Er2MgGe2 (space group P4/mbm) by DFT (PBE) (remark: 4f moments left out) => magnetic moment 0.00 μB per formula unit
Fe6Pd (space group I4/mmm) by DFT (r2SCAN) => net moment per formula unit 17.1 μB